Ti7Si (Im-3m) was studied in r²SCAN (remark: the magnetic order is undecided), where its total spin moment equals 7.3 μB per formula unit.

Within PBEsol+SOC, tetragonal Sr₂MnReSi₂ (#115) (remark: another spin order may be lower) is found to have a magnetic moment of 2.66 μB/formula unit.

cubic Li₃CrS₂ (#216) was studied in r²SCAN, where its magnetic moment equals 0.00 μB per formula unit.

SrMgO2 (Pnma) was studied in r²SCAN, where its magnetic moment equals 0.00 μB per formula unit.